Computed values

formula, space group, theory, result
orthorhombic BaVO2S, No. 25, GGA-PBE, cell volume V (5 atoms) 88.92 Å³
monoclinic Cs2Li6SeS3, No. 8, r2SCAN+rVV10, cell volume V 533.0 Å³; number of formula units Z 2
La7YO12, Pm, PET-OMAD-S (machine-learned potential), cell volume V (Z = 1) 309.7 Å³
monoclinic InMo2O7F, No. 13, r2SCAN meta-GGA, cell volume V (22 atoms) 298.1 Å³; volume per atom 13.55 Å³
rhombohedral K2Mg(CO3)2 (potassium magnesium carbonate), No. 166, B3LYP, cell volume V (hexagonal axes) 413.8 Å³; number of atoms in the cell 33
triclinic C16H11ClO, No. 1, r2SCAN+D3(BJ), cell volume V (29 atoms) 287.4 Å³
monoclinic Ga3AlP3As, No. 8, GFN1-xTB (tight binding), cell volume V 358.5 Å³; number of formula units Z 2
orthorhombic Sc3Ga2Al3P8, No. 35, GGA-PBEsol, cell volume V 710.5 Å³; number of formula units Z 2
monoclinic Ga2AlB3N2As4, No. 8, r2SCAN meta-GGA, cell volume V (Z = 2) 349.5 Å³
Cs3Hf2F11, I4/mmm, r2SCAN meta-GGA, cell volume V 709.1 Å³; number of atoms in the cell 32
trigonal Au3AgIn, No. 156, GGA-PBE, cell volume V (5 atoms) 105.1 Å³
tetragonal ZrNi15Sb4, No. 123, r2SCAN meta-GGA, cell volume V (Z = 1) 252.6 Å³